Simulation summary

crystal; symmetry; theory; result
Ag2CdSiS2Te2; Fmm2; PET-OMAD-S (machine-learned potential); "cell volume V (Z = 4) 826.9 Å³; volume per atom 25.84 Å³"
β-mercuric sulfide; F-43m; rMS-RPBEl; "volume of the unit cell (8 atoms) 214.1 Å³; volume per atom 26.77 Å³"
Y2Hf2HO; P-4m2; DFT (PBE); unit cell volume (6 atoms) 121.4 Å³
La3SbO7; Cmcm; r2SCAN+rVV10; "volume of the conventional unit cell (44 atoms) 653.8 Å³; volume per atom 14.86 Å³"